Calculated properties

[r2SCAN] Zr3FeGa3Ge2 (P-62m, #189): field gradient Vzz (Ga) = -8.87 ×10²¹ V/m², field gradient's asymmetry (Ga) = 0.13, quadrupole coupling size (Ga) = 36.7 MHz, highest NQR line (Ga) = 18.4 MHz, field gradient Vzz (Ge) = -7.50 ×10²¹ V/m², field gradient's asymmetry (Ge) = 0.00
[r2SCAN] BaNi6P2 (P4/mmm, #123): field gradient Vzz (Ba) = -12.3 ×10²¹ V/m², field gradient's asymmetry (Ba) = 0.00, quadrupole coupling size (Ba) = 70.2 MHz, highest NQR line (Ba) = 35.1 MHz, field gradient Vzz (P) = 1.00 ×10²¹ V/m², field gradient's asymmetry (P) = 0.00
[r2SCAN] Sr2Co2As2N (C2/m): field gradient Vzz (N) = -1.36 ×10²¹ V/m², field gradient's asymmetry (N) = 0.28, quadrupole coupling size (N) = 0.671 MHz, highest NQR line (N) = 0.550 MHz
[r2SCAN] Na6IrO6 (R-3, #148): field gradient Vzz (Na) = -1.93 ×10²¹ V/m², field gradient's asymmetry (Na) = 0.70, quadrupole coupling size (Na) = 4.86 MHz, highest NQR line (Na) = 2.62 MHz, field gradient Vzz (O) = 9.09 ×10²¹ V/m², field gradient's asymmetry (O) = 0.12
[r2SCAN] RbTlPbF4 (I4mm, #107): field gradient Vzz (Rb) = -2.34 ×10²¹ V/m², field gradient's asymmetry (Rb) = 0.00, quadrupole coupling size (Rb) = 7.55 MHz, highest NQR line (Rb) = 3.78 MHz, field gradient Vzz (Tl) = -34.1 ×10²¹ V/m², field gradient's asymmetry (Tl) = 0.00
[r2SCAN] Sr4Mg3Zn (P4/mmm): field gradient Vzz (Zn) = -0.04 ×10²¹ V/m²
[r2SCAN] La3NiRh6Pt2 (R-3m): field gradient Vzz (Ni) = -1.63 ×10²¹ V/m², field gradient's asymmetry (Ni) = 0.00, quadrupole coupling size (Ni) = 6.40 MHz, highest NQR line (Ni) = 3.20 MHz, field gradient Vzz (Rh) = -6.71 ×10²¹ V/m², field gradient's asymmetry (Rh) = 0.55
[r2SCAN] LaAg2In2 (I4/mmm): field gradient Vzz (In) = -8.19 ×10²¹ V/m², field gradient's asymmetry (In) = 0.00, quadrupole coupling size (In) = 153 MHz, highest NQR line (In) = 25.5 MHz